First-principles data

compound; space group; system; theory; remark; result
NiV2Se6; C2/m; spin-orbit: if heavy; linear response in r2SCAN; -; electron-phonon coupling λ in r2SCAN, with any correction for spin-orbit coupling 0.47
BiAuSe; P3m1; -; r2SCAN+rVV10; -; "mean Bader charge (Bi) 0.87 e; mean Bader charge (Au) -0.33 e; mean Bader charge (Se) -0.54 e"
glassy Si–Al–O–N (35.2 at.% Si, 1.9 at.% Al, 42.1 at.% O and 20.8 at.% N); -; -; r2SCAN+rVV10; a learned potential made the glass; "Cahill-Pohl minimum thermal conductivity at 300 K 1.3 W/(m K); Cahill-Pohl minimum thermal conductivity at high temperature 1.6 W/(m K); longitudinal speed of sound 7.49 km/s; transverse speed of sound 4.39 km/s"
MgRu5Ga6; Immm; -; r2SCAN meta-GGA; -; "plasma frequency 3.78 eV; rms Fermi velocity 6.18 ×10⁵ m/s; resistivity times mean free path 22.1 ×10⁻¹⁶ Ω m²; lowest plasma frequency 2.97 eV; highest plasma frequency 4.58 eV; resistivity times mean free path along best axis 17.6 ×10⁻¹⁶ Ω m²"